DFT results

Compound  Space group  Theory  Result
vanadium oxide (VO)  P6_3/mmc  r2SCAN  unit-cell volume 38.72 Å³; number of formula units Z 2
La2(CN2)NBr  Cmmm  r2SCAN  unit cell volume (28 atoms) 526.4 Å³
CAl4Cl6O  R3m  HSE06+D3(BJ)  unit cell volume (hexagonal axes, Z = 3) 921.4 Å³
La-Ni-Pd compound La2NiPd  Amm2  r2SCAN  cell volume V (8 atoms) 194.1 Å³; volume per atom 24.26 Å³
KPbBiF8  I-4  r2SCAN  conventional cell volume 352.2 Å³; number of atoms in the cell 22; volume per atom 16.01 Å³
aluminum niobium oxide (AlNbO4)  F-43m  HSE06  cell volume (24 atoms) 561.7 Å³
RbCl3  R-3m  r2SCAN  unit cell volume (hexagonal axes) 522.3 Å³; number of atoms in the cell 12
ordered Hg0.5Cd0.5Se  P-4m2  r²SCAN+rVV10  volume of the conventional unit cell 114.8 Å³; number of atoms in the cell 4
nickel phosphide (Ni12P5)  I4/m  r2SCAN  unit cell volume 366.2 Å³; number of formula units Z 2
Na-Cd compound Na3Cd  Fm-3m  PET-OMat-S (machine-learned potential)  volume of the unit cell 490.2 Å³; number of atoms in the cell 16
yttrium zinc selenide (Y4ZnSe3)  I4/mmm  r2SCAN  cell volume (Z = 2) 388.3 Å³
Sc3C2I  P-3m1  r2SCAN  unit-cell volume (Z = 1) 102.8 Å³; volume per atom 17.13 Å³
Li2SrNi2Si2  R-3m  r2SCAN  cell volume (hexagonal axes, Z = 3) 357.2 Å³
molybdenum oxide (MoO3)  Ama2  PBE+D3(BJ)  unit cell volume 248.5 Å³; number of atoms in the cell 16; volume per atom 15.53 Å³
Ti-Ta-W compound TiTa2W3  Amm2  PBEsol  unit cell volume 195.3 Å³; number of formula units Z 2
scandium vanadium boride (ScVB4)  P6/mmm  rev-vdW-DF2  unit cell volume 52.46 Å³; number of formula units Z 1; volume per atom 8.744 Å³